First-principles data

[TPSSh] K2BaTa2O7 (space group I4/mmm, tetragonal), pressurized to 16 GPa: calculated smallest direct gap = 3.392 eV
[DFT-r2SCAN] SnSSe (space group P2, monoclinic): calculated smallest direct gap = 0.776 eV
[HSE06+D3(BJ)] TiS2 (space group P6_3mc, hexagonal), +2.4% equibiaxial strain in (0001), other strain components zero: calculated smallest direct gap = 1.121 eV, energy relative to the unstrained cell = 13.37 meV/atom, mean in-plane stress, positive in tension = 4.510 GPa
[r2SCAN0] HgTl2PbCl4 (space group C2/m, monoclinic), -3% equibiaxial strain in (100), other strain components zero: calculated smallest direct gap = 3.869 eV
[DD-PBE0] SrPdBi2O6 (space group R3, rhombohedral): calculated smallest direct gap = 1.985 eV
[GLLB-SC] ordered CaCu2Te1.5Se0.5 (space group Cm, monoclinic), pressurized to 3 GPa: calculated smallest direct gap = 1.506 eV
[HISS+SOC] SrAgTaS4 (space group P2_1/m, monoclinic): calculated smallest direct gap = 3.602 eV
[rVV10] LiYCl4 (space group C2/m, monoclinic), [010] axis strained uniaxially by +2%: calculated smallest direct gap = 3.710 eV
[DFT-HSE06] RbBeP (space group P-6m2), on the lattice of RbBeAs: calculated smallest direct gap = 1.806 eV
[optB86b-vdW] Cu2AlBS4 (space group I-4), -0.8% biaxial strain in the (001) plane: calculated smallest direct gap = 1.995 eV
[DFT-HSE06] SnNb2O6 (space group C2/c, monoclinic), [100] axis strained uniaxially by -1.2%: calculated smallest direct gap = 2.621 eV
[LDA (VWN)] Sb2Se2Te (space group R-3m, rhombohedral): calculated smallest direct gap = 0.310 eV
[DFT-HSE06] AuCu2SbS4 (space group I-42m, tetragonal), [001] axis strained uniaxially by -2% (remark: doubtful): calculated smallest direct gap = 0.521 eV
[r2SCAN+D3(BJ)-ATM] BaAl2O4 (space group P6_322, hexagonal), shear strain of +1.8% between the [1-100] and [0001] directions: calculated smallest direct gap = 4.744 eV [lab value: unstrained BaAl2O4 (P63): band gap 5.8 eV (approximate)]
[GW (G0W0@r2SCAN)] V2MoO8 (space group Cmm2, orthorhombic), +1.5% axial strain along [100] at fixed cross-section: calculated smallest direct gap = 2.446 eV
[LDA+SOC] ordered MgGe0.5Si0.5N2 (space group I-4, tetragonal): calculated smallest direct gap = 3.550 eV